Computed values

r2SCAN gives tetragonal In₄S₅ (space group I4/m, #87) (wavelength: 633, thickness: 10) a CIELAB a* of 3, a b* color value (+ yellow, − blue) of -17, a C* of 17, a fraction of incident solar radiation absorbed by a flat surface of 55 %, a luminous transmittance in daylight (10 nm film) of 78 % and a bandwidth of hyperbolic dispersion of 0.00 eV.